DFT results

1. Bi3AsTe3 (space group P21/m, no. 11), (001) surface plane, top layer BiAsTe, then Bi: r²SCAN+rVV10 γ_surf 0.33 J/m²
2. SrZnO2 (space group Pnma, no. 62): DD-r²SCANH with spin-orbit coupling DD-r2SCANH minimum direct gap minus fundamental gap 0.00 eV
3. Zn2SeTe (space group P4/mmm, no. 123): vdW-DF2 K_0 51 GPa
4. Na3Dy2AcTe6 (space group C2/m, no. 12): r²SCAN+rVV10 closest Dy–Te contact distance 3.09 Å, closest Na–Te contact distance 3.13 Å, closest Ac–Te contact distance 3.28 Å
5. LiFeO2 (space group I41/amd), spins 90° spiral: PBEsol average distance from each atom to its closest neighbor 1.947 Å
6. hexagonal Pr(OH)3: r2SCAN high-frequency dielectric constant ε_∞ 3.15, refractive index 1.77, birefringence Δn 0.060, below-bandgap Fresnel reflectance 0.078, electronic polarizability volume 6.86 Å³ per formula unit, highest polar longitudinal optical phonon frequency 3805 cm⁻¹
7. TlNpH2F8 (space group P-1, no. 2): r²SCAN+rVV10 unsigned on-site spin magnetic moment (Np, w/ SOC) 1.64 μ_B, net spin moment μ_S from a spin-orbit calculation 1.90 μB per formula unit
8. ZrTi4Ni (space group P4/mmm, no. 123): r2SCAN average atomic basin volume of zirconium from Bader analysis 22.7 Å³, average atomic basin volume of nickel from Bader analysis 17.8 Å³
9. Ru2NbGe (space group I4/mmm, no. 139): r2SCAN magnitude of the Nb quadrupole coupling constant 13.1 MHz, frequency of the uppermost Nb NQR line 2.18 MHz, electric field gradient (EFG) V_zz at germanium nuclei 1.48 ×10²¹ V/m², germanium electric field gradient (EFG) asymmetry parameter 0.00, magnitude of the Ge quadrupole coupling constant 7.02 MHz, frequency of the uppermost Ge NQR line 1.17 MHz
10. Y5Ge2Bi2 (space group Cmce, no. 64): r²SCAN+rVV10 ρ 6.88 g/cm^3, ΔE vs. competing phases 5 meV atom⁻¹, cohesion energy 4.93 eV/atom, electronic density of states at the Fermi level N(E_F) 0.67 per eV per atom
11. Cu2CdO4 (space group I41/a): r²SCAN+U+rVV10 shear modulus 57 GPa, elastic modulus (E) 152 GPa
12. Mn2ZrNbO8 (space group Cmmm, no. 65): r²SCAN+U imaginary part of the interband dielectric function at 3 eV 4.5, imaginary part of the interband dielectric function at 5 eV 7.2
13. alpha-quartz GeO2 (space group P3121), F on O's site next to a vacancy of O: HSE06 pairing energy (Fermi energy at mid-gap, positive if bound) 0.37 eV, pairing energy (Fermi energy at the conduction band edge, positive if bound) 0.59 eV, pairing energy (neutral defects, positive if bound) 0.71 eV
14. rhombohedral LaAlO3(01-12) deposited on trigonal CaCd2As2(0001): r²SCAN+rVV10 minimum distance across the interface d_min 2.15 Å
15. Sr2Au6Zn3 (space group R-3c): r2SCAN average atomic basin volume of strontium from Bader analysis 18.2 Å³, average atomic basin volume of gold from Bader analysis 24.7 Å³, average atomic basin volume of zinc from Bader analysis 13.6 Å³
16. MoBO3 (space group R-3c, no. 167), temperature: 300: Boltzmann equation in r²SCAN average phonon linewidth-to-frequency ratio at 300 K from the Boltzmann transport equation with r2SCAN 0.64 %, fractional contribution of intermode tunnelling to κ_ph at T = 300 K from the phonon Boltzmann equation in r2SCAN 1.29 %